Calculated properties

Compound, Space group, Theory, Result
Al3BAs4, R3m, optB88-vdW, volume of the conventional unit cell (hexagonal axes) 508.8 Å³; number of atoms in the cell 24
Ge4Si9C, Cm, PBEsol, volume of the conventional unit cell 529.9 Å³; number of formula units Z 2
Cd5ZnSe4Te2, P3m1, Stillinger-Weber (force field), volume of the conventional unit cell 343.8 Å³; number of atoms in the cell 12; volume per atom 28.65 Å³
WV3O8, Cmmm, PBEsol, volume of the conventional unit cell 242.0 Å³; number of formula units Z 2
nickel thioindate thiospinel, -, PBEsol, volume of the conventional unit cell 1117 Å³; number of formula units Z 8
Mg2OS, Pmmn, CHGNet 0.3.0 (machine-learned potential), volume of the conventional unit cell (8 atoms) 113.8 Å³
Cs2MgAuAs, P4/nmm, r2SCAN, volume of the conventional unit cell 362.9 Å³; number of atoms in the cell 10
La4Pd3PtGe4N4, I-42m, PET-OMat-S (machine-learned potential), volume of the conventional unit cell (Z = 2) 569.9 Å³
Ni6AuAg3In2, P3m1, HSE06, volume of the conventional unit cell (12 atoms) 191.4 Å³; volume per atom 15.95 Å³
TlGeI2Cl, Cm, r2SCAN+rVV10, volume of the conventional unit cell 366.9 Å³; number of atoms in the cell 10; volume per atom 36.69 Å³
Ag2CuCl2F, Cmc2_1, r2SCAN+rVV10, volume of the conventional unit cell 428.4 Å³; number of formula units Z 4; volume per atom 17.85 Å³
In2GeS5, Pmmn, r2SCAN+rVV10, volume of the conventional unit cell (Z = 2) 359.0 Å³